Computed values

compound & space group & functional & result \\
\hline
Ba$_{2}$PrRuO$_{6}$ & C2/m, No. 12 & r2SCAN & field gradient Vzz (Ba) -2.95 ×10²¹ V/m²; field gradient's asymmetry (Ba) 0.83; quadrupole coupling size (Ba) 16.9 MHz; highest NQR line (Ba) 9.35 MHz; field gradient Vzz (Ru) 0.27 ×10²¹ V/m²; field gradient's asymmetry (Ru) 0.27 \\
Ca3Ir4Si4 & I-43m & PBEsol with spin–orbit coupling & superconducting gap 0.38 meV; gap spread 26 %; London penetration depth 130 nm; coherence length 71 nm; Sommerfeld coefficient with phonon enhancement 27 mJ/(K² mol of formula units); states of both spins at Fermi level 0.66 per eV per atom \\